DFT (r2SCAN) gives intermetallic SrAuSn2 in P21/m a ρλ figure of merit along the worst transport axis of 62.2 ×10⁻¹⁶ Ω m².

r2SCAN+U+rVV10 gives the potassium thallium vanadium bromide KTlV2Br8 in R-3 a density of states effective mass for electrons of 16 m_e, a conduction band effective density of states Nc at 300 K of 1.5e+21 cm⁻³, an energy offset of the next same-spin conduction band of 0.03 eV, a hole effective mass of 13 m_e, a hole density-of-states effective mass of 13 m_e and an effective density of states at the valence band edge at 300 K of 1.1e+21 cm⁻³.

r2SCAN+rVV10 gives the cesium palladium telluride Cs2Pd3Te4 in Fmmm a volume per atom of 32.7 Å3/atom.

DFT (r2SCAN) predicts that the indium tungsten oxide In2WO6 in P2/c has an average electron effective mass of 1.80 m_e.

BEEF-vdW gives intermetallic Ru4RhNi in P3m1 (at 2.5 GPa) a calculated energy gap of 0.00 eV.

Stillinger-Weber (force field) predicts that the mercury zinc selenide HgZnSe2 in I-42d has a lowest optical phonon frequency at Γ (imaginary shown as negative) of 73.23 cm^-1.

DFT (r2SCAN) predicts that the chromium arsenide Cr3As in Pm-3n has a NN Cr–Cr separation of 2.36 Å and a Cr–As nearest-neighbor distance of 2.64 Å.

hybrid DFT (HSE06) predicts that PrAgSn in P63mc has a thermopower S (undoped, a direction, 300 K) of -15 μV K⁻¹, a thermopower S (undoped, a direction, 600 K) of -21 μV K⁻¹, a thermopower S (undoped, a direction, 900 K) of -22 μV K⁻¹, a thermoelectric power of the undoped crystal parallel to the c axis at 300 K of -27 μV K⁻¹, a thermoelectric power of the undoped crystal parallel to the c axis at 600 K of -44 μV K⁻¹ and a thermoelectric power of the undoped crystal parallel to the c axis at 900 K of -49 μV K⁻¹.